DFT results

compound, symmetry, case, method, remark, result
YP3O9, Cc, holes, r2SCAN + spin-orbit coupling, "The holes are so heavy that they may hop rather than move in bands, which the calculation assumes", highest power factor over relaxation time (300 K) 7.2 ×10¹⁰ W/(m K² s); highest power factor over relaxation time (600 K) 7.1 ×10¹⁰ W/(m K² s); highest power factor over relaxation time (900 K) 6.5 ×10¹⁰ W/(m K² s)
Zn7SeTe6, R3m, "antimony dopant on a tellurium site (site 4 of 6), 1 in 18", DFT-HSE06, doubtful, calculated widest gap near the Fermi level 1.330 eV; net spin moment of the cell 0.000 μB; largest spin moment on one atom 0.000 μB
CaCo2(PO4)2, C2/c, -, r2SCAN+U shifted to the HSE06 gap, -, refractive index at long wavelengths 1.69; electronic permittivity 2.86; refractive index at 589 nm 1.71; birefringence at long wavelengths 0.017; birefringence at 589 nm 0.019; Abbe number 56
Sm4N2S3, C2/m, p-type carriers, r2SCAN + spin-orbit coupling, -, highest power factor over relaxation time (300 K) 7.1 ×10¹⁰ W/(m K² s); highest power factor over relaxation time (600 K) 17 ×10¹⁰ W/(m K² s); highest power factor over relaxation time (900 K) 27 ×10¹⁰ W/(m K² s)
Ac2ZnRhO6, P2_1/c, -, DFT-HSE06, -, calculated least direct gap 1.58 eV
CaLaCuAl7, P4mm, -, DFT-r2SCAN, -, shear modulus 42.8 GPa; Young's modulus 108 GPa; Poisson ratio 0.26; density 3.57 g/cm³; hydrostatic bulk modulus 73.2 GPa; universal anisotropy index 0.21
Sr2Pt4AlSi3, P-4m2, -, DFT-r2SCAN, -, unscreened plasma energy of free electrons 4.48 eV; least unscreened plasma energy over polarisations 2.82 eV; lowest plasmon 15.39 eV; plasmonic quality −ε1/ε2 at 633 nm 0.72; sunlight absorbed by an opaque piece 35 %; daylight through a 10 nm film 39 %
Pd8AuAl2, C2/m, -, DFT-r2SCAN, "metallic, and in good metals electrons carry most of the heat", bulk over shear modulus 3.44; longitudinal sound speed 4.61 km/s; transverse sound speed 2.11 km/s; mean sound speed 2.38 km/s; Debye temperature 288 K; minimum lattice thermal conductivity 0.81 W/(m K)